First-principles data

| Formula | Symmetry | System | Method | Remark | Result |
|---|---|---|---|---|---|
| chalcopyrite lithium aluminum ditelluride | - | lithium vacancy defect | r²SCAN+rVV10 with HSE06 band edges | further charges may be stable | number of unpaired electrons (q = 0) 1; number of unpaired electrons (q = -1) 0.00 |
| PrRe4Si2 | Cmmm | (010) surface, ending in half a plane of Pr over Si | r2SCAN | - | directionally averaged tensile surface stress 0.3 N/m |
| MgSO4·5H2O | P-1 | electrons | r²SCAN+SOC | - | Seebeck coefficient α for a doping density of 1e+18/cm³ at 300 K -408 μV/K; Seebeck coefficient α for a doping density of 1e+19/cm³ at 300 K -217 μV/K; Seebeck coefficient α for a doping density of 1e+20/cm³ at 300 K -71 μV/K |
| tetragonal Sn2BeMgP4 | I-4, #82 | tin vacancy defect, site 2d at 0 0.5 0.75 | r²SCAN with HSE06 band edges | further charges may be stable | E_ZPL (electron capture, initial charge +1) 1.65 eV; relaxation energy for electron capture in charge state +1 0.32 eV; emission peak energy for radiative electron capture in charge state +1 1.33 eV; emission bandwidth at 300 K for electron capture by a center of charge +1 0.32 eV |
| trigonal VMoCr2N4 | P3m1, #156 | +1.6% biaxial strain in the (0001) plane | MACE-MPA-0 (machine-learned potential) | - | lowest zone-centre optic mode frequency (negative when imaginary) 117.7 cm⁻¹ |
| hexagonal Zr5Sb3S | P63/mcm, #193 | - | r2SCAN | - | Fermi-level density of states g(E_F) in the presence of SOC 0.50 per eV per atom |
| orthorhombic ZnTmCsTe3 | Cmcm, #63 | cesium vacancy defect, in the growth that favours it most | r²SCAN+rVV10 with HSE06 band edges | - | midgap formation energy 0.03 eV |
| La2Ni2Ag3 | C2/m | - | r2SCAN | - | color coordinate L* 80; colour parameter a* 0.00; b* value 0.00; CIELAB chroma 0.00 |
| MgGa2Se4 | I-42m | - | PBEsol | - | bulk modulus B 39 GPa |
| orthorhombic MnTmSi (001) | Pnma, #62 | - | r2SCAN | - | surface formation energy 1.7 J/m² |
| orthorhombic NbAg3Se2S2 | Cmm2, #35 | silver on the niobium site | r²SCAN+rVV10 with HSE06 band edges | further charges may be stable | number of unpaired electrons (q = -1) 1; number of unpaired electrons (q = -2) 2; number of unpaired electrons (q = -3) 1 |
| rock salt rubidium bromide | - | n-type carriers | r²SCAN+SOC | - | Seebeck coefficient α for a doping density of 1e+18/cm³ at 600 K -460 μV/K; Seebeck coefficient α for a doping density of 1e+19/cm³ at 600 K -266 μV/K; Seebeck coefficient α for a doping density of 1e+20/cm³ at 600 K -101 μV/K |
| orthorhombic Sn2GaMg3 | Cmmm, #65 | - | r2SCAN | - | imaginary part of the interband dielectric function at 0.5 eV 114; imaginary part of the interband dielectric function at 0.75 eV 55; imaginary part of the interband dielectric function at 1 eV 41; imaginary part of the interband dielectric function at 1.25 eV 37; imaginary part of the interband dielectric function at 1.5 eV 36; imaginary part of the interband dielectric function at 2 eV 30 |
| a-C-H-Si-O (29 at.% H, 15 at.% Si and 5 at.% O, balance C, 2.197 g/cm3) | - | - | r²SCAN+rVV10 | a learned potential made the glass | Young modulus 149.736 GPa; mean number of nearest neighbours 3.461; mean bond length 1.675 Å; formation energy per atom -0.007 eV atom⁻¹; pressure P 3.470 GPa |
| tetragonal Cu2Y2O2TeS | P4mm, #99 | - | r²SCAN shifted to the HSE06 gap | - | computed offset of the absorption onset above the band gap 0.34 eV; direct absorption onset at α = 10 μm⁻¹ 3.40 eV; direct optical absorption coefficient α at λ = 589 nm 0.71 per μm; theoretical maximum power conversion efficiency of a 0.5 μm thick solar cell from direct absorption 16.2 % |
| triclinic Cu3Li5O6 | P1, #1 | - | HSE06 | - | maximum absolute local magnetic moment on Cu (atomic-sphere integration) 0.71 μB; maximum absolute local magnetic moment on O (atomic-sphere integration) 0.14 μB |
| MgBa2F6 | - | (100) slab, about 8 Å thick (on the ordered crystal's own axes), with Cl for the outermost F | r2SCAN | - | computed E_gap 5.9 eV |
| luzonite-type In0.25Ga0.75N | - | carbon substituting for nitrogen | r²SCAN with HSE06 band edges | - | ZPL (h⁺ capture at q = -1) 1.25 eV; lattice reorganization energy λ (h⁺ capture, initial q = -1) 0.32 eV; mean energy of the phonons coupled to hole capture by a centre of charge -1 52 meV; lower bound to the Huang-Rhys S factor for hole capture at a centre in charge state -1 6.1; classical barrier for nonradiative hole capture in charge state -1 0.67 eV; emission maximum assuming radiative hole capture by a center of charge -1 0.93 eV |
| trigonal AlAgBaF6 | P312, #149 | n-type carriers | HSE06+SOC | - | Seebeck coefficient α for a doping density of 1e+18/cm³ at 300 K -430 μV/K; Seebeck coefficient α for a doping density of 1e+19/cm³ at 300 K -237 μV/K; Seebeck coefficient α for a doping density of 1e+20/cm³ at 300 K -82 μV/K |
| wurtzite aluminium arsenide | - | nitrogen substituting for arsenic, in the growth that favours it most | r²SCAN with HSE06 band edges | - | midgap formation energy 2.10 eV |
| ScInSe3 | Cmc21 | - | HSE06+SOC | - | relaxation-time-normalized electrical conductivity of the undoped crystal at 600 K 3e-05 ×10¹⁸ per Ω m s; relaxation-time-normalized electrical conductivity of the undoped crystal at 900 K 0.0033 ×10¹⁸ per Ω m s |
| tetragonal AlSr2O3F | P4/nmm, #129 | at 300 K | r2SCAN | - | κ_L along a in a single 100 nm grain 6.7 W m⁻¹ K⁻¹; intragrain lattice thermal conductivity along b for a grain size of 100 nm 6.7 W m⁻¹ K⁻¹; intragranular κ_lat along the c axis (grain size 100 nm) 2.0 W m⁻¹ K⁻¹ |
| TiN(100)/MgV2O6(201) | - | - | r²SCAN+rVV10 | this method failed a lab check: work of separation | interface separation energy 1.19 J/m² |
| chalcopyrite In0.5Ga0.5P | I-42d, #122 | - | r²SCAN+SOC | - | intrinsic carrier concentration at 900 K 1.6e+15 per cm³ |